According to r²SCAN + spin-orbit coupling, electrons in the conduction band of gallium tin fluoride (GaSnF₅) [C2/c] has a maximum power factor divided by relaxation time at 300 K with a Seebeck coefficient magnitude of at least 100 μV/K of 7.2 ×10¹⁰ W/(m K² s).
According to HSE06 + spin-orbit coupling, free holes in Ag₂HgGeTe₂Se₂ [C2] has a peak thermoelectric power factor per relaxation time at 300 K of 9.7 ×10¹⁰ W/(m K² s), a peak thermoelectric power factor per relaxation time at 600 K of 29 ×10¹⁰ W/(m K² s) and a peak thermoelectric power factor per relaxation time at 900 K of 47 ×10¹⁰ W/(m K² s).
According to r²SCAN + spin-orbit coupling, electrons in the conduction band of cesium palladium hydride (Cs₃PdH₅) [P4/mbm] has a peak thermoelectric power factor per relaxation time at 300 K of 9.8 ×10¹⁰ W/(m K² s), a peak thermoelectric power factor per relaxation time at 600 K of 26 ×10¹⁰ W/(m K² s) and a peak thermoelectric power factor per relaxation time at 900 K of 35 ×10¹⁰ W/(m K² s).
At the r²SCAN + spin-orbit coupling level, free holes in NdZnPO [R3̄m] shows a peak thermoelectric power factor per relaxation time at 300 K of 9.7 ×10¹⁰ W/(m K² s), a peak thermoelectric power factor per relaxation time at 600 K of 21 ×10¹⁰ W/(m K² s) and a peak thermoelectric power factor per relaxation time at 900 K of 30 ×10¹⁰ W/(m K² s).
According to r²SCAN + spin-orbit coupling, free holes in Pr-Ag-Sn compound PrAgSn [P6₃mc] (remark: The undoped crystal's own electrons and holes change the coefficient by 10 μV/K or more up to 10²⁰ per cm³ at 300 K, up to 10²⁰ at 600 K and up to 10²⁰ at 900 K, and the second set's often at heavier doping and lower temperature too. Those values, of which some even have their sign reversed, hang on the overlap, and on giving electrons and holes the same relaxation time. r2SCAN can close a real gap. In the DFT code and without spin-orbit coupling, HSE06 gives these bands no gap) has a peak thermoelectric power factor per relaxation time at 300 K of 1.8 ×10¹⁰ W/(m K² s), a peak thermoelectric power factor per relaxation time at 600 K of 6.5 ×10¹⁰ W/(m K² s) and a peak thermoelectric power factor per relaxation time at 900 K of 11 ×10¹⁰ W/(m K² s).
According to r²SCAN + spin-orbit coupling, free holes in magnesium zinc oxide (MgZn₂O₃) [P3̄m1] has a peak thermoelectric power factor per relaxation time at 300 K of 42 ×10¹⁰ W/(m K² s), a peak thermoelectric power factor per relaxation time at 600 K of 100 ×10¹⁰ W/(m K² s) and a peak thermoelectric power factor per relaxation time at 900 K of 130 ×10¹⁰ W/(m K² s).
At the HSE06 + spin-orbit coupling level, free holes in zinc tin oxide (ZnSnO₂) [C2/m] shows a peak thermoelectric power factor per relaxation time at 300 K of 13 ×10¹⁰ W/(m K² s), a peak thermoelectric power factor per relaxation time at 600 K of 18 ×10¹⁰ W/(m K² s) and a peak thermoelectric power factor per relaxation time at 900 K of 29 ×10¹⁰ W/(m K² s).
At the HSE06 + spin-orbit coupling level, electrons in the conduction band of scandium selenide (ScSe₂) [C2/m] shows a peak thermoelectric power factor per relaxation time at 300 K of 11 ×10¹⁰ W/(m K² s), a peak thermoelectric power factor per relaxation time at 600 K of 27 ×10¹⁰ W/(m K² s) and a peak thermoelectric power factor per relaxation time at 900 K of 46 ×10¹⁰ W/(m K² s).
According to r²SCAN + spin-orbit coupling, holes in Zn2SnSiN4 [Pmn21] has a peak thermoelectric power factor per relaxation time at 300 K of 14 ×10¹⁰ W/(m K² s), a peak thermoelectric power factor per relaxation time at 600 K of 33 ×10¹⁰ W/(m K² s) and a peak thermoelectric power factor per relaxation time at 900 K of 48 ×10¹⁰ W/(m K² s).
At the HSE06 + spin-orbit coupling level, free holes in ordered Sn₀.₅Si₀.₅Se₂ [P4̄2c] shows a peak thermoelectric power factor per relaxation time at 300 K of 15 ×10¹⁰ W/(m K² s), a peak thermoelectric power factor per relaxation time at 600 K of 24 ×10¹⁰ W/(m K² s) and a peak thermoelectric power factor per relaxation time at 900 K of 26 ×10¹⁰ W/(m K² s).
According to HSE06 + spin-orbit coupling, electrons in the conduction band of bismuth zinc vanadium oxide (BiZn₂VO₆) [P1̄] has a peak thermoelectric power factor per relaxation time at 300 K of 12 ×10¹⁰ W/(m K² s), a peak thermoelectric power factor per relaxation time at 600 K of 17 ×10¹⁰ W/(m K² s) and a peak thermoelectric power factor per relaxation time at 900 K of 19 ×10¹⁰ W/(m K² s).
At the r²SCAN + spin-orbit coupling level, free holes in vacancy-ordered double perovskite Cs₂SnI₆ (remark: The undoped crystal's own electrons and holes change the coefficient by 10 μV/K or more up to 10¹⁸ per cm³ at 300 K, up to 10¹⁹ at 600 K and up to 10²⁰ at 900 K, and the second set's often at heavier doping and lower temperature too. Those values, of which some even have their sign reversed, hang on the gap, and on giving electrons and holes the same relaxation time. r2SCAN usually makes a gap too narrow. HSE06 gives these bands a gap of 0.64 eV) shows a peak thermoelectric power factor per relaxation time at 300 K of 8.6 ×10¹⁰ W/(m K² s), a peak thermoelectric power factor per relaxation time at 600 K of 23 ×10¹⁰ W/(m K² s) and a peak thermoelectric power factor per relaxation time at 900 K of 31 ×10¹⁰ W/(m K² s).
At the r²SCAN + spin-orbit coupling level, free holes in barium cadmium arsenide (Ba₂CdAs₂) [Cmc2₁] (remark: The undoped crystal's own electrons and holes change the coefficient by 10 μV/K or more up to 10¹⁸ per cm³ at 900 K, and the second set's often at heavier doping and lower temperature too. Those values hang on the gap, and on giving electrons and holes the same relaxation time. r2SCAN usually makes a gap too narrow. HSE06 gives these bands a gap of 1.03 eV) shows a peak thermoelectric power factor per relaxation time at 300 K of 4.6 ×10¹⁰ W/(m K² s) and a peak thermoelectric power factor per relaxation time at 900 K of 22 ×10¹⁰ W/(m K² s).
According to r²SCAN + spin-orbit coupling, electrons in the conduction band of monoclinic Li₂CO₃ has a peak thermoelectric power factor per relaxation time at 300 K of 8.9 ×10¹⁰ W/(m K² s), a peak thermoelectric power factor per relaxation time at 600 K of 21 ×10¹⁰ W/(m K² s) and a peak thermoelectric power factor per relaxation time at 900 K of 31 ×10¹⁰ W/(m K² s).
At the r²SCAN + spin-orbit coupling level, electrons in the conduction band of Ca₄BiSbO [I4mm] (remark: The undoped crystal's own electrons and holes change the coefficient by 10 μV/K or more up to 10¹⁸ per cm³ at 900 K, and the second set's often at heavier doping and lower temperature too. Those values hang on the gap, and on giving electrons and holes the same relaxation time. r2SCAN usually makes a gap too narrow. HSE06 gives these bands a gap of 1.09 eV) shows a peak thermoelectric power factor per relaxation time at 300 K of 3.5 ×10¹⁰ W/(m K² s), a peak thermoelectric power factor per relaxation time at 600 K of 13 ×10¹⁰ W/(m K² s) and a peak thermoelectric power factor per relaxation time at 900 K of 27 ×10¹⁰ W/(m K² s).
At the r²SCAN + spin-orbit coupling level, electrons in the conduction band of lanthanum rhodium oxide (LaRhO₃) [Pnma] (remark: The undoped crystal's own electrons and holes change the coefficient by 10 μV/K or more up to 10¹⁸ per cm³ at 600 K and up to 10¹⁹ at 900 K, and the second set's often at heavier doping and lower temperature too. Those values hang on the gap, and on giving electrons and holes the same relaxation time. r2SCAN usually makes a gap too narrow. HSE06 gives these bands a gap of 2.12 eV) shows a peak thermoelectric power factor per relaxation time at 300 K of 30 ×10¹⁰ W/(m K² s), a peak thermoelectric power factor per relaxation time at 600 K of 64 ×10¹⁰ W/(m K² s) and a peak thermoelectric power factor per relaxation time at 900 K of 88 ×10¹⁰ W/(m K² s).